Simulation summary

[r2SCAN+rVV10] PrRu₂Ge₂ (I4/mmm, no. 139) (remark: 4f moments left out): net magnetic moment per formula unit = 0.00 μB
[r2SCAN+U] Li₇Fe₄O₁₂ (P1, no. 1): magnetic moment = 0.00 μB per formula unit
[DFT (r2SCAN)] NiSiP₂ (Immm, no. 71): net magnetic moment per formula unit = 0.00 μB
[DFT (PBEsol)] SrCoAl₄ (Pmma, no. 51): net moment per formula unit = 0.00 μB